Simulation summary

formula & space group & functional & result \\
\hline
Os3As2 & P-3m1 & DFT (PBEsol) & conventional cell volume (5 atoms) 76.35 Å³ \\
Eu2NiH6 & I4/mmm & r2SCAN meta-GGA & unit cell volume 179.1 Å³; number of formula units Z 2; volume per atom 9.950 Å³ \\
VNb5N6 & P-62m & r²SCAN+D3(BJ) & volume of the unit cell 122.5 Å³; number of atoms in the cell 12 \\
Ba2ScNbO6 & R-3m & r2SCAN meta-GGA & cell volume (hexagonal axes) 845.4 Å³; number of atoms in the cell 60 \\
MgZnAl & I4mm & SCAN & volume of the unit cell 101.1 Å³; number of formula units Z 2 \\
GaAl2P3 & Imm2 & DFT (PBEsol) & volume of the unit cell (12 atoms) 244.2 Å³ \\
Cs4Pb4I3Cl9 & Pm & DFT (PBEsol) & unit cell volume 713.6 Å³; number of formula units Z 1; volume per atom 35.68 Å³ \\
CoCr(BO3)2 & P2/c & r²SCAN+U & cell volume V (Z = 2) 166.4 Å³ \\